Computed values

* Co₄Pt₅Cu (space group P4/mmm), biaxial ε_∥ = +2%, (001) plane: PBEsol+DMFT electronic heat capacity coefficient γ 192.3 mJ/(mol K²)
* NbSn (space group Cmcm): PBEsol+DMFT electronic heat capacity coefficient γ 2.698 mJ/(mol K²)